Bi<sub>4</sub>Nb<sub>2</sub>O<sub>11</sub> (P-1); r²SCAN; cell volume (Z = 2) 495.7 Å³
Mg4NiMn3O8 (C2/m); r2SCAN+U; unit-cell volume 317.1 Å³; number of atoms in the cell 32
HfZrV<sub>2</sub>S<sub>8</sub> (C2/m); r2SCAN+D3(BJ); unit cell volume 478.1 Å³; number of formula units Z 2
IrCu (P4/nmm); optB86b-vdW; unit-cell volume (Z = 2) 52.60 Å³
CeWO<sub>4</sub> (C2/c); GGA-PBEsol; volume of the unit cell 304.7 Å³; number of atoms in the cell 24
ZnCdHg<sub>4</sub>Se<sub>2</sub>Te<sub>4</sub> (C2); GGA-PBEsol (remark: doubtful: it relaxed to a cell whose proportions differ from the given one's by over 8%); unit cell volume 670.1 Å³; number of atoms in the cell 24
ordered Si<sub>0.5</sub>Ge<sub>0.5</sub> (C2/c); MACE-MPA-0 (machine-learned potential); conventional cell volume (16 atoms) 347.7 Å³
ZrWSn2Se4S4 (C2/m); revPBE; unit cell volume 656.6 Å³; number of atoms in the cell 24; volume per atom 27.36 Å³
NbTiMo<sub>2</sub> (F-43m); GGA-PBEsol; unit cell volume (16 atoms) 252.7 Å³
Pd3AgSe (Pa-3); r²SCAN; volume of the conventional unit cell (Z = 8) 657.6 Å³; volume per atom 16.44 Å³
Ga<sub>3</sub>PO<sub>7</sub> (R3m); DFT-LDA; volume of the unit cell (hexagonal axes, 33 atoms) 359.8 Å³
C<sub>6</sub>Al<sub>2</sub>Cl<sub>10</sub>N<sub>2</sub>S<sub>4</sub> (P-1); r2SCAN+D3(BJ); volume of the conventional unit cell 524.3 Å³; number of formula units Z 1; volume per atom 21.85 Å³
Sb<sub>2</sub>SeTe<sub>2</sub> (Cm); GGA-PBE; volume of the conventional unit cell 655.1 Å³; number of atoms in the cell 20; volume per atom 32.76 Å³
Nd<sub>4</sub>Si<sub>4</sub>O<sub>5</sub>N<sub>6</sub> (P2<sub>1</sub>3); r²SCAN; cell volume (Z = 4) 1053 Å³
LaAsO<sub>4</sub> (I4<sub>1</sub>/amd); MACE-MPA-0 (machine-learned potential); unit cell volume 370.0 Å³; number of atoms in the cell 24
TaNbRu<sub>4</sub>Ni<sub>2</sub> (I4/mmm); HSE; cell volume 216.2 Å³; number of formula units Z 2